{"compound": "Cu1 La1 Ni1 Si1", "space_group": "P6̄m2", "method": "r²SCAN", "conventional cell volume [Å³]": 144.8, "number of atoms in the cell": 8}